| crystal | symmetry | system | theory | κ$_{l}$,avg at room temperature (r²SCAN) [W m-1 K-1] | 300 K lattice thermal conductivity (LTC) in the lowest-κ direction from r2SCAN Boltzmann transport calculations [W m-1 K-1] | ratio of maximum to minimum directional lattice thermal conductivity at room temperature from the Boltzmann transport equation with the r2SCAN functional | mean relative phonon linewidth at room temperature (BTE, r2SCAN) [%] | off-diagonal share of the lattice thermal conductivity at room temperature from r2SCAN Boltzmann transport [%] |
|---|---|---|---|---|---|---|---|---|
| Be$_{2}$ZnO$_{3}$ | Cmc2$_{1}$, No. 36 | temperature: 300 | Boltzmann equation in r2SCAN | 32.3 | 29.80 | 1.16 | 0.77 | 1.17 |